DFT results

Within r2SCAN meta-GGA, MgZn3O4 (Cmcm) is found to have a theoretical density of 4.79 g/cm³, a formation energy ΔEcp relative to the most competing phases of 55 meV per atom and an E_coh of 4.10 eV per atom. Within r2SCAN meta-GGA, GdTiTaO6 (#30) is found to have a theoretical density of 7.42 g/cm³, a formation energy ΔEcp relative to the most competing phases of 9 meV per atom and an E_coh of 7.20 eV per atom. Within r2SCAN+rVV10, a-Ge35Si16Te49 (remark: a learned potential made the glass) is found to have a density (d) of 5.037 g/cm³, a modulus of elasticity in tension of 29.4 GPa, a CN_avg of 3.04, a bond length (mean) of 2.617 Å and a formation energy relative to the pure elements of 0.0798 eV per atom. Ca3P14 (#14) was studied in r2SCAN meta-GGA, where its theoretical density equals 2.38 g/cm³. Within r2SCAN+rVV10, amorphous Si70Al30 oxide (remark: a learned potential made the glass) is found to have a mass per unit volume of 2.41 g/cm³. Within r2SCAN meta-GGA, ScWGe2 (#71) is found to have a theoretical density of 8.98 g/cm³, a formation energy ΔEcp relative to the most competing phases of 54 meV per atom, an E_coh of 5.33 eV per atom and a DOS at EF of 0.40 per eV per atom. Within r2SCAN+rVV10, a-Si0.46Zr0.24Al0.19B0.11O1.255N0.396 (remark: a learned potential made the glass) is found to have a density (d) of 3.323 g/cm³, a modulus of elasticity in tension of 101.425 GPa, an average cation coordination number of 4.405, a bond length (mean) of 1.822 Å and a formation energy relative to the pure elements of -2.594 eV per atom. Within r2SCAN meta-GGA, Ba6ZrSe5S3 (#42) is found to have a theoretical density of 4.365 g/cm³, a mean nearest-neighbor separation of 2.970 Å, an a-axis lattice constant of 12.81 Å, a cell length b of 12.95 Å, a lattice constant c of 12.90 Å and a mean shortest distance from S to any other atom of 2.620 Å. CaBaP2Te3Se3 (P1) was studied in HSE06+D3, where its theoretical density equals 4.635 g/cm³, its mean nearest-neighbor separation equals 2.452 Å, its a-axis lattice constant equals 7.026 Å, its cell length b equals 7.346 Å, its lattice constant c equals 7.655 Å and its average nearest-neighbor distance at the 6-coordinate Ba site equals 3.439 Å. Within r2SCAN meta-GGA, Ta4CN3 (#187) is found to have a theoretical density of 14.77 g/cm³, a formation energy ΔEcp relative to the most competing phases of 106 meV per atom, an E_coh of 7.81 eV per atom and a DOS at EF of 0.31 per eV per atom. PdSb2O6 (#162) was studied in r2SCAN meta-GGA, where its theoretical density equals 6.69 g/cm³, its formation energy ΔEcp relative to the most competing phases equals 15 meV per atom and its E_coh equals 4.13 eV per atom. MgRu2O5 (C2/m) was studied in r2SCAN meta-GGA, where its theoretical density equals 6.19 g/cm³, its formation energy ΔEcp relative to the most competing phases equals 48 meV per atom, its E_coh equals 5.15 eV per atom and its DOS at EF equals 0.31 per eV per atom. CaY3CO3 (#221) was studied in r2SCAN meta-GGA, where its theoretical density equals 5.25 g/cm³, its formation energy ΔEcp relative to the most competing phases equals 10 meV per atom, its E_coh equals 6.41 eV per atom and its DOS at EF equals 0.17 per eV per atom. amorphous Ge37In5Te58 was studied in r2SCAN+rVV10 (remark: a learned potential made the glass), where its density (d) equals 5.544 g/cm³, its modulus of elasticity in tension equals 26.628 GPa, its CN_avg equals 2.917, its bond length (mean) equals 2.737 Å and its formation energy relative to the pure elements equals 0.012 eV per atom. Within r2SCAN meta-GGA, Li2CdO2 (#164) is found to have a theoretical density of 5.21 g/cm³, a formation energy ΔEcp relative to the most competing phases of -1 meV per atom and an E_coh of 3.67 eV per atom. HfNb2C3 (P-3m1) was studied in r2SCAN meta-GGA, where its theoretical density equals 8.121 g/cm³, its mean nearest-neighbor separation equals 2.160 Å, its a-axis lattice constant equals 3.741 Å, its lattice constant c equals 13.51 Å and its average nearest-neighbor distance at the 4-coordinate Nb site equals 2.174 Å. a-(La2O3)0.258(SiO2)0.503(ZrO2)0.239 was studied in r2SCAN+rVV10 (remark: a learned potential made the glass), where its density (d) equals 4.837 g/cm³, its modulus of elasticity in tension equals 89.555 GPa, its average cation coordination number equals 5.785, its bond length (mean) equals 2.196 Å and its formation energy relative to the pure elements equals -3.475 eV per atom. ordered Ba0.2Sr0.8O (#12) was studied in r2SCAN meta-GGA, where its theoretical density equals 5.24 g/cm³, its formation energy ΔEcp relative to the most competing phases equals 17 meV per atom and its E_coh equals 5.26 eV per atom. Within r2SCAN meta-GGA, Mo3Mn8Ru (P3m1) is found to have a theoretical density of 8.68 g/cm³. When CuAlO2 (rhombohedral, R-3m) is measured, the density is 5.104 g/cm³ (X-ray). Within r2SCAN+U, 2H-CuAlO2 (P63/mmc) is found to have a theoretical density of 5.12 g/cm³ and a formation energy ΔEcp relative to the most competing phases of -43 meV per atom. A random mixed crystal of Ni0.25Zn0.75TiO3 (#148) was studied in r2SCAN+U, where its theoretical density equals 5.16 g/cm³ and its V/V_Vegard − 1 equals 0.0 %. Sc3Ti4WN8 (#166) was studied in r2SCAN meta-GGA, where its theoretical density equals 6.39 g/cm³, its E_coh equals 6.62 eV per atom and its DOS at EF equals 0.39 per eV per atom. Within r2SCAN+U, BiZn4Cr3(P2O7)4 (#1) is found to have a theoretical density of 4.34 g/cm³ and a formation energy ΔEcp relative to the most competing phases of 74 meV per atom. Y6Zn23 (#225) was studied in r2SCAN meta-GGA, where its theoretical density equals 6.82 g/cm³, its formation energy ΔEcp relative to the most competing phases equals 19 meV per atom, its E_coh equals 2.37 eV per atom and its DOS at EF equals 0.31 per eV per atom. Sr3YScAs4 (#11) was studied in r2SCAN meta-GGA, where its theoretical density equals 4.43 g/cm³, its formation energy ΔEcp relative to the most competing phases equals 50 meV per atom and its E_coh equals 4.25 eV per atom. a-(Y2O3)0.818(HfO2)0.182 was studied in r2SCAN+rVV10 (remark: a learned potential made the glass), where its density (d) equals 5.531 g/cm³, its modulus of elasticity in tension equals 118.168 GPa, its average cation coordination number equals 6.071, its bond length (mean) equals 2.261 Å and its formation energy relative to the pure elements equals -3.821 eV per atom. Sc6AlSi2 (#71) was studied in r2SCAN meta-GGA, where its theoretical density equals 3.14 g/cm³. Within r2SCAN meta-GGA, Th2SnO2 (#139) is found to have a theoretical density of 9.82 g/cm³, a formation energy ΔEcp relative to the most competing phases of 14 meV per atom, an E_coh of 6.93 eV per atom and a DOS at EF of 0.13 per eV per atom. PtWSe3 (#6) was studied in r2SCAN+rVV10, where its theoretical density equals 9.35 g/cm³, its formation energy ΔEcp relative to the most competing phases equals 318 meV per atom, its E_coh equals 4.73 eV per atom and its DOS at EF equals 0.17 per eV per atom. ordered W0.75Mo0.25Mn2 (#156) was studied in r2SCAN meta-GGA, where its theoretical density equals 11.6 g/cm³. MgTiN2 (#141) was studied in r2SCAN meta-GGA, where its theoretical density equals 4.294 g/cm³, its mean nearest-neighbor separation equals 2.069 Å, its a-axis lattice constant equals 4.238 Å, its lattice constant c equals 8.629 Å and its average nearest-neighbor distance at the 6-coordinate Ti site equals 2.098 Å. Within r2SCAN+U, Ba3LaMn2O8 (#38) is found to have a theoretical density of 6.43 g/cm³.